First-principles data

compound	symmetry	theory	result
La$_4$SbO$_4$Cl	Cmmm, #65	r²SCAN	volume of the unit cell 437.4 Å³; number of atoms in the cell 20; volume per atom 21.87 Å³
LiNbTe$_2$	P6$_3$/mmc, #194	MS-B86bl	volume of the unit cell 181.9 Å³; number of atoms in the cell 8
Sr$_3$LaIr$_8$	R3m, #160	r²SCAN	unit cell volume (hexagonal axes) 685.4 Å³; number of formula units Z 3
FrBi(SO4)2	R-3	r²SCAN	unit-cell volume (hexagonal axes) 632.5 Å³; number of formula units Z 3
Ga2AlAs3	P3m1	SevenNet-l3i5 (machine-learned potential)	cell volume (Z = 1) 142.7 Å³
Zr$_2$PtGa$_3$	Fmmm, #69	r²SCAN	cell volume 839.0 Å³; number of formula units Z 8
HfMoWC2	R3m	GGA-PBEsol	conventional cell volume (hexagonal axes, Z = 3) 185.9 Å³
Li$_2$In$_2$SiSe$_6$	Cc, #9	HSE06+D3	volume of the conventional unit cell 1045 Å³; number of atoms in the cell 44
LaAlTaNbO$_8$	P2, #3	r²SCAN	unit-cell volume 145.3 Å³; number of atoms in the cell 12
MgZn$_{15}$Be$_{16}$Te$_{32}$	I$\bar{4}$m2, #119	HSEsol	volume of the unit cell 3196 Å³; number of formula units Z 2
MgLaScIn	F$\bar{4}$3m, #216	rev-vdW-DF2	volume of the unit cell (16 atoms) 428.0 Å³
Pu$_5$Si$_3$	I4/mcm, #140	GGA-PBEsol	unit cell volume 674.6 Å³; number of atoms in the cell 32; volume per atom 21.08 Å³